Pd3CuSn2 (P4/mmm); r2SCAN-L; unit cell volume (6 atoms) 101.7 Å³; volume per atom 16.95 Å³
ZrCl3 (P63/mcm); vdW-DF3-opt2; unit cell volume (Z = 2) 207.0 Å³
GaGe2AsTe6 (R3); r2SCAN+rVV10; unit cell volume (hexagonal axes) 888.3 Å³; number of formula units Z 3
TaNbAu8 (Cmmm); DFT-r2SCAN; unit cell volume 350.0 Å³; number of formula units Z 2